Computed values

According to DFT (PBEsol), monoclinic Ag<sub>6</sub>Si<sub>2</sub>O<sub>7</sub> (C2/m) has a unit cell volume (Z = 6) of 1251 Å³ and a volume per atom of 13.90 Å³.

At the PET-MAD-S 1.6 (machine-learned potential) level, monoclinic MgTi<sub>2</sub> (C2/m) shows a unit cell volume (6 atoms) of 113.8 Å³ and a volume per atom of 18.96 Å³.

According to r2SCAN+rVV10, rhombohedral Zn<sub>4</sub>Co<sub>2</sub>Mn (R-3m) has a unit cell volume (hexagonal axes) of 266.1 Å³ and a number of formula units Z of 3.

According to MACE-MPA-0 (machine-learned potential), tetragonal Ni<sub>5</sub>Pt (P4/mmm) has a unit cell volume (Z = 1) of 71.20 Å³ and a volume per atom of 11.87 Å³.